First-principles data

We ran r2SCAN on LiTlNbF6 (P-31c) and found that its sizes of spin moments (with spin-orbit coupling, Nb) is 0.49 μB and its net spin moment (with spin-orbit coupling) is 1.00 μB per formula unit.

We ran r2SCAN+U on Cs2BiCu3F12 (R-3m) and found that its sizes of spin moments (with spin-orbit coupling, Cu) is 0.81 μB.

When rhombohedral K3Np3SnS8 (R-3m, rhombohedral) is calculated with r2SCAN+rVV10, the sizes of spin moments (with spin-orbit coupling, Np) is 3.30 μB and the net spin moment (with spin-orbit coupling) is 10.73 μB per formula unit.

We ran r2SCAN+U on CoWO3F2 (Cmcm) and found that its sizes of spin moments (with spin-orbit coupling, Co) is 2.59 μB.

When orthorhombic Sc6Mg5Sb (Cmmm, orthorhombic) is calculated with r2SCAN, the sizes of spin moments (with spin-orbit coupling, Sc) is 0.23 μB.

We ran r2SCAN on NaYbCu2F8 (I422) and found that its sizes of spin moments (with spin-orbit coupling, Yb) is 0.88 μB, its sizes of spin moments (with spin-orbit coupling, Cu) is 0.76 μB and its net spin moment (with spin-orbit coupling) is 1.08 μB per formula unit.

We ran r2SCAN on double perovskite Eu2MgIrO6 and found that its sizes of spin moments (with spin-orbit coupling, Eu) is 6.16 μB, its sizes of spin moments (with spin-orbit coupling, Ir) is 0.59 μB and its net spin moment (with spin-orbit coupling) is 11.15 μB per formula unit.

We ran r2SCAN on tetragonal UFe2Si2 (I4/mmm, tetragonal) and found that its sizes of spin moments (with spin-orbit coupling, U) is 2.09 μB, its sizes of spin moments (with spin-orbit coupling, Fe) is 2.50 μB and its net spin moment (with spin-orbit coupling) is 2.29 μB per formula unit.

We ran r2SCAN on orthorhombic InAm2NbO7 (Imma, orthorhombic) and found that its sizes of spin moments (with spin-orbit coupling, Am) is 5.22 μB and its net spin moment (with spin-orbit coupling) is 11.70 μB per formula unit.

We ran r2SCAN on Mn2FePt9 (P4/mmm) and found that its sizes of spin moments (with spin-orbit coupling, Mn) is 4.06 μB, its sizes of spin moments (with spin-orbit coupling, Fe) is 3.56 μB, its sizes of spin moments (with spin-orbit coupling, Pt) is 0.27 μB and its net spin moment (with spin-orbit coupling) is 13.85 μB per formula unit.

When trigonal HgNpSnCl6 (P312, trigonal) is calculated with r2SCAN+rVV10, the sizes of spin moments (with spin-orbit coupling, Np) is 2.75 μB and the net spin moment (with spin-orbit coupling) is 2.87 μB per formula unit.

When LiRa2RuO6 (Fm-3m) is calculated with r2SCAN, the sizes of spin moments (with spin-orbit coupling, Ru) is 0.56 μB and the net spin moment (with spin-orbit coupling) is 1.00 μB per formula unit.

When orthorhombic NaNpBr4 (Imma, orthorhombic) is calculated with r2SCAN+rVV10, the sizes of spin moments (with spin-orbit coupling, Np) is 3.61 μB.

We ran r2SCAN on triclinic Li2AgHgF8 (P-1, triclinic) and found that its sizes of spin moments (with spin-orbit coupling, Hg) is 0.31 μB.

When PuSe2IBr (P-1) is calculated with r2SCAN+rVV10, the sizes of spin moments (with spin-orbit coupling, Pu) is 4.09 μB.

When tetragonal Na2RaU2O7 (I4/mmm, tetragonal) is calculated with r2SCAN+U, the sizes of spin moments (with spin-orbit coupling, U) is 0.81 μB.